Calculated properties

GGA-PBEsol run on monoclinic Si8Ge5CSn2 (No. 6) finished: cell volume = 336.5 Å³, number of atoms in the cell = 16
GGA-PBEsol run on tetragonal NiMnSb (No. 119) (remark: not the ground state) finished: cell volume = 99.34 Å³, number of formula units Z = 2
r²SCAN+rVV10 run on Na2Ba3(CN2)4 (P21/c) finished: cell volume (68 atoms) = 1034 Å³
r²SCAN+rVV10 run on rhombohedral Cs2PdAg2 (No. 166) finished: cell volume (hexagonal axes, Z = 3) = 618.8 Å³
GGA-PBEsol run on Ag (Fm-3m) finished: cell volume = 66.56 Å³, number of atoms in the cell = 4
GGA-PBE run on rhombohedral SrCdF4 (No. 166) finished: cell volume (hexagonal axes, 18 atoms) = 274.8 Å³, volume per atom = 15.27 Å³
GGA-PBEsol run on triclinic Ni10SiGe (No. 2) finished: cell volume = 126.6 Å³, number of formula units Z = 1
r²SCAN run on triclinic RbSbSe2 (No. 2) finished: cell volume (16 atoms) = 544.0 Å³
MS-B86bl run on rhombohedral Cd3HgS3Se (No. 160) finished: cell volume (hexagonal axes) = 647.9 Å³, number of atoms in the cell = 24, volume per atom = 27.00 Å³
HSE run on Ag4O3 (I41/amd) finished: cell volume = 459.0 Å³, number of formula units Z = 4, volume per atom = 16.39 Å³
HSE run on tetragonal TiIr finished: cell volume (2 atoms) = 29.51 Å³
GGA-PBEsol run on In5As2Sb3 (Cm) finished: cell volume = 638.6 Å³, number of atoms in the cell = 20, volume per atom = 31.93 Å³